Computed values

With HSE06 + SOC, we obtain for conduction-band electrons in antiperovskite Sr$_3$PbO a maximum power factor per unit relaxation time (PF/τ) for Seebeck magnitudes ≥ 100 μV/K at 900 K of 21 ×10¹⁰ W/(m K² s).

With r2SCAN, we obtain for MgWN$_2$ [No. 187] a shear modulus G of 204 GPa and a Young modulus of 491 GPa.

Calculations on Fe$_7$Ga$_{12}$ [No. 2] with r2SCAN yield a Fermi-level density of states of 0.41 per eV per atom.

Calculations on La4Ag2Au3 [C2/m] with r2SCAN yield an orbital-resolved DOS at E$_F$ for La 5d (eV⁻¹ per La atom) of 1.22, an orbital-resolved DOS at E$_F$ for La 4f (eV⁻¹ per La atom) of 0.14, an orbital-resolved DOS at E$_F$ for Ag 4d (eV⁻¹ per Ag atom) of 0.051 and an orbital-resolved DOS at E$_F$ for Au 5d (eV⁻¹ per Au atom) of 0.067.

Calculations on BiMg$_2$HfO$_6$ [No. 146] with r2SCAN yield a C$_{15}$ of -3.9 GPa.

Calculations on the neutral V$_\text{H}$ defect in InHS [No. 2] (cell size N$_{atoms}$ = 24) with vdW-DF-cx yield a total spin magnetic moment of the cell of 0.997 μB.

Calculations on ZrTaW [No. 74] with r2SCAN yield a C$_{11}$ of 294 GPa, a C$_{12}$ of 132 GPa, a C$_{13}$ of 164 GPa, a C$_{22}$ of 251 GPa, a C$_{23}$ of 152 GPa and a C$_{33}$ of 261 GPa.

With HSE06, we obtain for the As$_\text{Ge}$–N$_\text{O}$ pair in rutile GeO$_2$ [No. 136] (remark: As_Ge–N_O(+6) may not be converged; the host may rearrange around As_Ge–N_O(+6); N_O(+5) can rearrange into a lower defect; N_O(+5) may not be converged; the host may rearrange around N_O(+5)) a pairing energy (As$_\text{Ge}$ (q = +1) + N$_\text{O}$ (q = +5) -> (As$_\text{Ge}$-N$_\text{O}$) (q = +6), isolated defects minus complex) of -0.76 eV.

Calculations on the Te$_\text{i}$ defect in rhombohedral Sb$_2$Te$_3$ [No. 166] (at the defect's most favorable μ limit) with r2SCAN+rVV10 with HSE06 band edges yield a defect formation energy with E$_F$ halfway between the VBM and CBM of 1.80 eV.

With r2SCAN+rVV10, we obtain for BaCaMgSbAs [No. 36] an E$_{hull}$ of 8 meV/atom, an atomisation energy per atom of 3.66 eV atom⁻¹, a crystallographic density D$_x$ of 4.34 g cm⁻³ and a formation enthalpy with spin-orbit coupling of -1.234 eV atom⁻¹.

Calculations on Ga4P2BiSb [P-4m2] with HISS yield a m$_e$* of 0.07 m0.

Calculations on the Br$_\text{Te}$ defect in CoGeTe [No. 61] (at the defect's most favorable μ limit) with r2SCAN with HSE06 band edges yield a formation energy (charge +1, Fermi level at VBM) of 0.86 eV and a formation energy (charge 0, Fermi level at VBM) of 1.64 eV.

Calculations on TaNi5Cu2 [I4/mmm] with r2SCAN yield a shear modulus G of 87.6 GPa, a Young modulus of 231 GPa, a negative ratio of transverse to axial strain of 0.32, a crystallographic density D$_x$ of 10.9 g cm⁻³, a bulk modulus of elasticity of 213 GPa and a universal elastic anisotropy index of 0.86.

With PBEsol, we obtain for CoVS$_3$ [No. 11] a theoretical band gap of 0.0 eV.

Calculations on CsCuZrS$_3$ [No. 63] with PBE+D3 yield a heat of formation of -1.3 eV atom⁻¹.

With r2SCAN, we obtain for NiIrSb [No. 129] a 3d orbital population per Ni atom (occupied states) of 9.0, an E$_F$-referenced center of mass of the occupied Ni 3d partial DOS of -2.05 eV, a 5d orbital population per Ir atom (occupied states) of 8.3, an E$_F$-referenced center of mass of the occupied Ir 5d partial DOS of -2.88 eV, a 5s orbital population per Sb atom (occupied states) of 1.5 and an E$_F$-referenced center of mass of the occupied Sb 5s partial DOS of -11.30 eV.